Simulation summary

Rh2Pt2Cu3 (C2/m, #12); GGA-PBEsol (remark: without LO-TO splitting); highest-frequency Γ mode without LO–TO splitting: 243 cm-1
LaInOSe2 (Aem2, #39); HSE; cell length a: 13.41 Å; length of lattice vector b: 5.818 Å; length of lattice vector c: 5.928 Å; density: 6.142 g cm⁻³; average nearest-neighbor distance: 2.482 Å; minimum nearest-neighbour distance: 2.389 Å
Mg2P2Se6 (R-3, #148), substitutional Cl impurity at the Se site; r2SCAN+rVV10 with HSE06 band edges; number of unpaired electrons in the +1 charge state: 0.00; number of unpaired electrons in the 0 charge state: 1; number of unpaired electrons in the -1 charge state: 0.00
RbSrNbS4 (P21/m, #11); r2SCAN+rVV10; E above hull: 0.0 meV per atom; energy of cohesion: 4.77 eV/atom; density: 3.20 g cm⁻³
BiB2O4F (P32); r²SCAN; root mean square atomic displacement (F, ∥ c, 298 K): 0.108 Å; √⟨u_⊥c²⟩ of F at 298 K: 0.121 Å
Sr2CaUO6 (P21/c), holes; r2SCAN+SOC; largest ratio of power factor to scattering time at 300 K: 9.2 ×10¹⁰ W/(m K² s); largest ratio of power factor to scattering time at 600 K: 11 ×10¹⁰ W/(m K² s); largest ratio of power factor to scattering time at 900 K: 11 ×10¹⁰ W/(m K² s)
Ni3Cu (P4/mmm, #123), (100) facet, terminated by NiCu over 2 Ni; r²SCAN; WF: 4.54 eV
Ca2HfO4 (Pbam, #55), (111) facet; r²SCAN; surface energy per unit area: 1.22 J m-2
ScZrFe10 (Pmmm, #47); r²SCAN; smallest iron–iron separation d_min: 2.44 Å; NN Sc–Fe separation: 2.83 Å; NN Zr–Fe separation: 2.84 Å
ZnO (0001) with a ZrZn overlayer; r²SCAN; interface energy: -1.93 J m-2
Sr4CaY3Te8 (R-3m, #166); r2SCAN+rVV10; real permittivity ε′ at 633 nm: 3.3; imaginary part of the relative permittivity at 633 nm: 1.3
MgZn2-type YTc2; r²SCAN; density: 8.60 g cm⁻³; signed distance to the hull of all other phases (positive above): -134 meV per atom; energy of cohesion: 5.72 eV/atom; total DOS at the Fermi energy: 1.14 per eV per atom
indium niobate (P2/c, #13), In self-interstitial, in the growth that favours it most; r2SCAN with HSE06 band edges (remark: further charges may be stable); E_form at the VBM (q = +3): -6.30 eV; E_form at the VBM (q = +2): -2.47 eV
Sm3Au3Sb4 (I-43d); r2SCAN+rVV10 and r2SCAN; elastic constant C11: 148 GPa; elastic constant C12: 60.6 GPa; elastic constant C44: 48.2 GPa
Mg2Ir2Zn3 (C2/m); r²SCAN; L*: 78; CIELAB a*: -3; yellowness (b*): 7; chroma C*: 8
amorphous Mo63Si37 alloy (at.%); r²SCAN (remark: a learned potential made the glass); density: 7.97 g cm⁻³
β-tungsten, at 300 K; r²SCAN; cubic-to-harmonic force ratio in percent at classical thermal displacements: 8; four-phonon scattering as a percentage of all scattering of heat-carrying phonons: 5; percentage of lattice thermal conductivity from wave-like tunnelling: 1
Sc3Se4 (C2/m, #12), (31-1) facet; r²SCAN; WF: 3.76 eV
C12H22BN (P21); r2SCAN+rVV10; Bader partial charge averaged over C sites: 0.07 e; Bader partial charge averaged over H sites: -0.07 e; Bader partial charge averaged over B sites: 1.92 e; Bader partial charge averaged over N sites: -1.16 e
interface of BaTiO3 with LaGaO3, coherently strained to (001)-oriented SrTiO3; a dielectric-dependent hybrid+SOC; valence band discontinuity ΔEv (positive if higher in BaTiO3): 0.325 eV; theoretical band gap Eg of BaTiO3: 3.203 eV; theoretical band gap Eg of LaGaO3: 5.777 eV
bilayer TaPd2Te3; r2SCAN+rVV10 (remark: this method failed a lab check: work of separation); separation work: 0.378 J m-2
hexagonal TaGe2 (0001)/cubic CdF2 (111) contact; r2SCAN+rVV10 with HSE06 band edges (remark: this method failed a lab check: a barrier's change between two metals on one substrate); n-type Schottky barrier height: 0.24 eV; p-type Schottky barrier height: 4.98 eV
TlScSe2 (R-3m, #166); r2SCAN+SOC (remark: The undoped crystal's own electrons and holes change the coefficient by 10 μV/K or more up to 10¹⁸ per cm³ at 900 K, and the second set's often at heavier doping and lower temperature too. Those values hang on the gap, and on giving electrons and holes the same relaxation time. r2SCAN usually makes a gap too narrow. HSE06 gives these bands a gap of 0.88 eV); intrinsic Seebeck coefficient along the a axis at 600 K: 123 uV/K; intrinsic Seebeck coefficient along the a axis at 900 K: 63 uV/K; intrinsic Seebeck coefficient along the c axis at 600 K: 602 uV/K; intrinsic Seebeck coefficient along the c axis at 900 K: 414 uV/K
strontium scandate (C2/m, #12); r2SCAN+D3(BJ); average volume per atom: 13.9 Å3/atom